Crystal & Space group & Functional & Ba-site Vzz [×10²¹ V/m²] & EFG asymmetry parameter η at the Ba site & Absolute value of the nuclear quadrupole coupling constant of barium [MHz] & Frequency of the uppermost Ba NQR line [MHz] & N-site Vzz [×10²¹ V/m²] & EFG asymmetry parameter η at the N site \\
\hline
Ba₂N₂Se & C2/c & r2SCAN+rVV10 & -8.94 & 0.37 & 51.0 & 26.1 & -1.49 & 0.30 \\